crystal; space group; case; method; remark; result
AgIn4F12 (silver indium fluoride); No. 139; -; DFT-r2SCAN; -; "plasma frequency 2.64 eV; root mean square (RMS) electron velocity on the Fermi surface 7.72 ×10⁵ m/s; ρ_0λ product 54.4 ×10⁻¹⁶ Ω m²; lowest Drude plasma frequency 2.61 eV; maximum Drude plasma frequency 2.70 eV; ρ × λ (best axis) 52.8 ×10⁻¹⁶ Ω m²"
PtMgAsO6; No. 163; -; DFT-r2SCAN; -; "Pt spin moment magnitude (with SOC) 0.18 Bohr magnetons; total spin magnetization with SOC 0.85 μB per formula unit"
Hf3SnO8 (hafnium tin oxide); No. 3; evaluated at temperature T = 300 K; DFT-r2SCAN; -; "50% quantile of the κ_L-weighted phonon frequency distribution for a 100 nm grain size 87 1/cm; 90% quantile of the κ_L-weighted phonon frequency distribution for a 100 nm grain size 291 1/cm"
Pb9(ClO4)2F16; R-3; -; r2SCAN+rVV10; -; "m*_DOS (electrons) 5.1 m₀; effective DOS N_c (T = 300 K) 2.9e+20 per cm³; gap to the next-higher conduction band 0.15 eV; effective mass of holes 24 m₀; m_dh* 10 m₀; effective density of states at the valence band edge at 300 K 8.3e+20 per cm³"
PbAlCl5 (lead aluminum chloride); No. 15; -; r2SCAN+rVV10; -; atomic volume 31.7 A^3/atom
SbPF6; No. 6; -; r2SCAN+rVV10; has imaginary modes; "phonon ω_min (imaginary modes negative) -36 1/cm; maximum phonon frequency 865 1/cm; highest Γ-point LO phonon wavenumber 847 1/cm"
InCdPS (0 1 0) surface; No. 31; -; DFT-r2SCAN; -; surface ionisation energy 5.46 eV
CoMnS2 (cobalt manganese sulfide); No. 115; -; r2SCAN+rVV10; -; "μ_0M_s 0.31 T; degree of spin polarisation at the Fermi energy 100 %"